First-principles data

Compound & Symmetry & Method & L* value & CIELAB a* & b* coordinate in CIELAB colour space & Colour coordinate C* (CIELAB) \\
\hline
CoSe5 & P2/m, no. 10 & r2SCAN meta-GGA & 77 & 1 & 0.00 & 1 \\